SrPt5Ge2 in Immm | r²SCAN | plasma frequency 3.77 eV | RMS Fermi velocity 5.67 ×10⁵ m/s | ρ_0λ product 20.4 ×10⁻¹⁶ Ω m² | lowest plasma frequency ω_p 2.94 eV | max. plasma freq. 4.82 eV | figure of merit ρλ along the optimal transport axis 12.7 ×10⁻¹⁶ Ω m²
CsK2LaCl6 in R3 | r2SCAN+rVV10 | La quadrupolar coupling magnitude 1.02 MHz | highest zero-field quadrupole resonance frequency of the La nuclei 0.219 MHz
Pt3CuAg2 in P-3m1, (10-11) surface, a half-occupied layer of Pt termination above Ag, Pt and Cu | r²SCAN | outward displacement of the outermost Pt atoms relative to the slab centre -0.23 Å
La2Rh3IrSi4 in P-4m2 | r²SCAN | plasma frequency 4.00 eV | RMS Fermi velocity 4.97 ×10⁵ m/s | ρ_0λ product 17.3 ×10⁻¹⁶ Ω m² | lowest plasma frequency ω_p 3.34 eV | max. plasma freq. 5.07 eV | figure of merit ρλ along the optimal transport axis 11.8 ×10⁻¹⁶ Ω m²
monoclinic Ba2TiO4 | r²SCAN (remark: without LO-TO splitting) | highest optical phonon frequency at Γ 772 cm^-1
ZnCl2 in I-42d, holes | r2SCAN + SOC | Seebeck coefficient (1e+18 cm⁻³ doping, 300 K) 661 μV K⁻¹ | Seebeck coefficient (1e+19 cm⁻³ doping, 300 K) 464 μV K⁻¹ | Seebeck coefficient (1e+20 cm⁻³ doping, 300 K) 275 μV K⁻¹ | Seebeck coefficient (1e+21 cm⁻³ doping, 300 K) 124 μV K⁻¹
Ba3Ti3O8 in C2/m | r2SCAN, for the best-conducting or the mean polarisation (remark: above a zero of ε1 at 0.87 eV that is too damped to count) | ħω_p of the lowest plasmon (most conductive polarisation or polarisation average) 13.03 eV
LuAlCO in P63mc | r²SCAN | minimum Al–O interatomic distance 1.80 Å | minimum Al–C interatomic distance 2.09 Å | minimum Lu–O interatomic distance 2.24 Å